Calculated properties

1. NbVMoRu (F-43m): r2SCAN elastic shear modulus 112 GPa, elastic modulus 292 GPa, Poisson's ratio 0.30, theoretical density 9.44 g cm⁻³, bulk modulus (K) 246 GPa, universal anisotropy 0.53
2. Ti2MnAl (P4/mmm, No. 123): r2SCAN bulk resistivity times mean free path along the axis where the product is largest 33.6 ×10⁻¹⁶ Ω m²
3. C18H26Lu2N2O20 (P-1, No. 2): r2SCAN+rVV10 shifted to the HSE06 gap principal refractive index at 589 nm (50° from b) 1.54, principal refractive index at 589 nm (40° from b) 1.74, refractive index n at 38° from [100] (λ = 589 nm) 1.76
4. La4PdZn (P4/mcc), In substituting for Pd, 1 in 4: HSE06 electronic density of states near the Fermi level (within about 0.4 eV) 1.118 states/eV per atom
5. CrCu3 (Pm-3m, No. 221): PBEsol+DMFT (remark: not the ground state) max. long-lived d moment (PM state) 4.144 μ_B, maximum equal-time d-shell moment 4.253 μ_B
6. Hf2AlB2 (Cmmm): r2SCAN (remark: metallic, and in good metals electrons carry most of the heat) B/G 1.30, longitudinal sound velocity 5.88 km s⁻¹, shear wave velocity 3.62 km s⁻¹, average sound velocity 4.00 km s⁻¹, characteristic Debye temperature Θ 504 K, minimum lattice thermal conductivity κ_min 1.3 W/(m·K)
7. Sr2HgP2 (Cmc21, No. 36): r2SCAN+rVV10 shifted to the HSE06 gap calculated E_onset − E_g 0.26 eV, threshold energy for direct absorption of 10 per micrometer 2.08 eV, direct contribution to the absorption coefficient at 589 nm 10 per μm, photovoltaic efficiency limit of a 0.5 μm film from direct optical transitions 26.5 %
8. C6H2F2N2O (P212121, No. 19): TASK conduction-band effective mass 4.43 m_e